AuIn3Ni2Y3 (P-62m) was studied in r2SCAN, where its cell volume V equals 189.8 Å³, its number of atoms in the cell equals 9 and its volume per atom equals 21.09 Å³.

Within rev-vdW-DF2, Hf2Se6Te (P-31m) is found to have a cell volume V (Z = 1) of 233.8 Å³ and a volume per atom of 25.98 Å³.

Within PET-MAD-S 1.6 (machine-learned potential), C6Ta5V (Pmmm) is found to have a cell volume V (12 atoms) of 129.2 Å³.

Ni5Pt3 (Cmmm) was studied in MACE-MPA-0 (machine-learned potential), where its cell volume V equals 205.7 Å³ and its number of atoms in the cell equals 16.

Bi4NiScZn3 (P1) was studied in r2SCAN+rVV10, where its cell volume V (72 atoms) equals 1683 Å³ and its volume per atom equals 23.38 Å³.

Within PBEsol, fluorite-type F2Hg is found to have a cell volume V (12 atoms) of 170.8 Å³.

Within HSE06, LiRuF6 (P312) is found to have a cell volume V of 98.92 Å³, a number of atoms in the cell of 8 and a volume per atom of 12.37 Å³.

Within MACE-MPA-0 (machine-learned potential), Al4PtRu3 (Pmmm) is found to have a cell volume V (8 atoms) of 109.6 Å³.